We ran r²SCAN on NiCrTiS4 (Imma) and found that its mean Bader charge (Ni) is 0.67 e, its mean Bader charge (Cr) is 1.38 e, its mean Bader charge (Ti) is 1.83 e and its mean Bader charge (S) is -0.97 e.